Computed values

formula & space group & theory & net magnetic moment [μB/formula unit] \\
\hline
Co2IO6 & No. 163 & DFT-r2SCAN & 0.00 \\
SrLa2CoO6 & Cmcm & r²SCAN+U & 0.00 \\